Computed values

Ca2CuTaO6 (P21/m) was studied in r²SCAN, where its Ta quadrupolar coupling magnitude equals 2070 MHz and its highest zero-field quadrupole resonance frequency of the Ta nuclei equals 405 MHz.
LiTlZn2O4 (lithium thallium zinc oxide) (No. 121) was studied in r²SCAN, where its effective mass of holes in the a–b plane equals 1.6 m_e and its hole effective mass along the c axis equals 1.9 m_e.
Within r²SCAN, Y2Ga7 intermetallic (No. 164) is found to have a wavelength of the reflectance dip of 440 nm and a minimum reflectance of the dip of 62 %.
Within r²SCAN, PtRh5Se8 (platinum rhodium selenide) (No. 216) is found to have a real part of the dielectric constant at a wavelength of 633 nm of 6.1 and an imaginary part of the dielectric constant at a wavelength of 633 nm of 18.